Simulation summary

Crystal; Space group; System; Functional; Result
Pd5In2Al; Pbam; (201) surface, slab: large; DFT-r2SCAN; "E_ads(H) from r2SCAN -0.47 eV; E_ads(S) from r2SCAN -1.17 eV; E_ads(H) − E_ads(S) (r2SCAN) 0.71 eV"
perovskite calcium iridate(100) surface; -; slab: large; DFT-r2SCAN; E_ads(H) from r2SCAN -1.285 eV